First-principles data

1. CaGaMnO5Sr (C2, #5): HSE06 hybrid DFT electronic permittivity 3.93, refractive index 1.98, birefringence 0.102, reflectance below the gap 0.109, electronic polarisability 13.6 Å³ per formula unit